First-principles data

PBE+D3(BJ) predicts that In2 S1 Se1 (P-6m2, hexagonal) has a conventional cell volume of 221.2 Å³ and a number of formula units Z of 2.
r²SCAN+rVV10 predicts that WOF3 (Cmcm) has a unit cell volume (Z = 4) of 246.3 Å³.